With r2SCAN+rVV10, we obtain for Ba2Zn in I4/mmm an exfoliation energy (E_exf) of 40.7 meV/Å^2, an energy per atom required to isolate a layer from the bulk of 229 meV atom⁻¹, a Fermi-level DOS of the isolated layer of 0.94 per eV per atom, a work function W of the 2D sheet of 2.90 eV and a monolayer thickness excluding van der Waals radii of 3.77 Å.
With r2SCAN+rVV10, we obtain for As in Cmce an exfoliation energy (E_exf) of 27.2 meV/Å^2, an energy per atom required to isolate a layer from the bulk of 115 meV atom⁻¹, an IE (monolayer) of 4.92 eV and an electron affinity of the monolayer of 3.87 eV.
Calculations on Au2Br3Se in P-1, #2 with r2SCAN+rVV10 yield an exfoliation energy (E_exf) of 19.0 meV/Å^2, an energy per atom required to isolate a layer from the bulk of 98 meV atom⁻¹ and an IE (monolayer) of 6.58 eV.
Calculations on As2OS2 in P1, #1 with r2SCAN+rVV10 yield an exfoliation energy (E_exf) of 19.4 meV/Å^2, an energy per atom required to isolate a layer from the bulk of 81 meV atom⁻¹, an IE (monolayer) of 5.81 eV, an electron affinity of the monolayer of 3.75 eV and a monolayer thickness excluding van der Waals radii of 3.15 Å.
With r2SCAN+rVV10, we obtain for PbPo4Sb2 in R-3m, #166 an exfoliation energy (E_exf) of 26.2 meV/Å^2, an energy per atom required to isolate a layer from the bulk of 65 meV atom⁻¹ and an IE (monolayer) of 4.72 eV.
With r2SCAN+rVV10, we obtain for GdSiBr in P-3m1 an exfoliation energy (E_exf) of 14.5 meV/Å^2 and an exfoliation energy E_exf (dispersion term omitted) of 1.89 meV/Å^2.
With r2SCAN+rVV10, we obtain for Br4Cl3Sb3Se in P3m1, #156 an exfoliation energy (E_exf) of 11.3 meV/Å^2, an energy per atom required to isolate a layer from the bulk of 56 meV atom⁻¹ and a ΔV_vac across the monolayer of 0.29 eV.
With vdW-DF-cx, we obtain for Al2ScSe4 in R-3m, #166 an exfoliation energy (E_exf) of 18.8 meV/Å^2.
Calculations on Co2Se13Ta4 in C2/m, #12 with r2SCAN+rVV10 yield an exfoliation energy (E_exf) of 20.9 meV/Å^2 and an exfoliation energy E_exf (dispersion term omitted) of 3.99 meV/Å^2.
Calculations on Nb2PtSe7 in C2/m with r2SCAN+rVV10 yield an exfoliation energy (E_exf) of 23.7 meV/Å^2, an energy per atom required to isolate a layer from the bulk of 79 meV atom⁻¹, a Fermi-level DOS of the isolated layer of 0.15 per eV per atom, an energy overlap between the valence and conduction bands of a single layer of 0.03 eV and a work function W of the 2D sheet of 5.29 eV.
Calculations on MoSeTe5V2 in Cm, #8 with r2SCAN+rVV10 yield an exfoliation energy (E_exf) of 22.3 meV/Å^2, an energy per atom required to isolate a layer from the bulk of 81 meV atom⁻¹, an exfoliation energy E_exf referenced to a more stable stacking sequence of 22.7 meV/Å^2 and a ΔV_vac across the monolayer of 0.13 eV.
With r2SCAN+rVV10, we obtain for Br6HfLi2 in P-31m, #162 an exfoliation energy (E_exf) of 11.9 meV/Å^2, an energy per atom required to isolate a layer from the bulk of 50 meV atom⁻¹ and an exfoliation energy E_exf referenced to a more stable stacking sequence of 12.1 meV/Å^2.